{"compound": "MnNi", "space_group": "Cmmm", "method": "LDA+SOC", "remark": "doubtful; another spin order may be lower", "net magnetisation per formula unit [Bohr magnetons]": 1.39}
{"compound": "CdZnSn2O6", "space_group": "P-1", "method": "HSEsol", "total magnetic moment [μB/formula unit]": 0.00}
{"compound": "Ca2Pd3Ag14", "space_group": "R-3m", "method": "r²SCAN", "total spin moment [μB per formula unit]": 0.00}
{"compound": "VTaO4", "space_group": "R-3m", "method": "r2SCAN+rVV10", "remark": "another spin order may be lower", "magnetic moment [μB/formula unit]": 2.00}
{"compound": "SrCu2SiTe4", "space_group": "I-42m", "method": "HSE", "total spin moment per formula unit [μB]": 0.00}
{"compound": "Cs4ICl3", "space_group": "P4/mmm", "method": "r2SCAN+rVV10", "total spin moment [μB per formula unit]": 0.00}
{"compound": "Na3Ba2NpS6", "space_group": "C2/m", "method": "r2SCAN+rVV10", "magnetic moment [μB/formula unit]": 0.00}
{"compound": "HgNi2O4", "space_group": "I4_1/amd", "method": "r2SCAN+U+rVV10", "magnetic moment [μB per formula unit]": 0.00}
{"compound": "Co3P", "space_group": "Cmcm", "method": "r²SCAN", "magnetic moment per formula unit [μB]": 2.8}
{"compound": "Ti2O3", "space_group": "Immm", "method": "HSE", "total magnetic moment [μB per formula unit]": 0.00}
{"compound": "Li3CuAg4", "space_group": "I4/mmm", "method": "r²SCAN", "magnetic moment [μB/formula unit]": 0.00}
{"compound": "CoSnWO6", "space_group": "P-31c", "method": "r2SCAN+U+rVV10", "remark": "the magnetic order is undecided", "total magnetic moment per formula unit [μB]": 3.00}
{"compound": "ZrRh", "space_group": "Pnma", "method": "r²SCAN", "magnetic moment per formula unit [μB]": 0.00}
{"compound": "Cs4CdNi3F12", "space_group": "R-3m", "method": "PBE+U", "remark": "other calculations of this phase find no net moment", "total spin moment per formula unit [μB]": 6.0}
{"compound": "Mo2Zn", "space_group": "P2_1/m", "method": "r²SCAN", "total magnetic moment [μB/formula unit]": 0.00}
{"compound": "Li2LuYO4", "space_group": "P2_1", "method": "HSE", "net magnetic moment [μB per formula unit]": 0.00}
{"compound": "La2Mn3ZnGe4", "space_group": "P-4m2", "method": "WC", "remark": "other calculations of this phase find no net moment", "net magnetisation per formula unit [Bohr magnetons]": 7.51}
{"compound": "InAl3P4", "space_group": "P-43m", "method": "r2SCANh", "net moment [μB/formula unit]": 0.00}
{"compound": "BaLa3SbTe3", "space_group": "P4/mmm", "method": "r2SCAN+rVV10", "net magnetic moment [μB/formula unit]": 0.00}
{"compound": "CrAg8", "space_group": "I4/mmm", "method": "GGA-PBEsol", "net magnetisation per formula unit [Bohr magnetons]": 4.36}
{"compound": "SrCeS2F", "space_group": "P4/nmm", "method": "r²SCAN", "total magnetic moment per formula unit [μB]": 0.00}
{"compound": "CsRaAs", "space_group": "F-43m", "method": "r²SCAN", "total spin moment [μB/formula unit]": 0.00}
{"compound": "Li6Mg2ZnSi3Te12", "space_group": "I-4", "method": "r²SCAN", "net moment [μB/formula unit]": 0.00}
{"compound": "LaWO3N", "space_group": "Ima2", "method": "r²SCAN", "magnetic moment [μB per formula unit]": 0.00}